DFT results

We ran hybrid DFT (HSE06) on Ni3W4S8Br6 (space group P312) and found that its theoretical least direct gap is 2.16 eV. When K3Tl2GaBr6 (space group C2/m) is calculated with r2SCAN+rVV10, the theoretical least direct gap is 3.43 eV and the theoretical band gap with spin-orbit coupling is 3.28 eV. When Rb2NaCrF6 (space group Fm-3m) is calculated with r2SCAN+U, the theoretical least direct gap is 4.10 eV. When ordered SrI0.5Cl1.5 (space group Amm2) is calculated with r2SCAN+rVV10, the theoretical least direct gap is 4.72 eV and the theoretical band gap with spin-orbit coupling is 4.49 eV.